Computed values

With DFT-HSE06, we obtain for hexagonal KAuTe (P6_3/mmc, #194) a band gap by HSE06 of 0.00 eV.
Calculations on triclinic LiVTcO5 (P-1, #2) with DFT-HSE06 yield a band gap by HSE06 of 1.64 eV.